First-principles data

* SrCaPt2Ga (Imm2): DFT-LDA (remark: doubtful: it includes the strain energy of another functional's geometry) formation energy per atom -0.87 eV/atom
* Sc4Pd2ZnGa (R-3m): r²SCAN formation energy per atom -0.71 eV/atom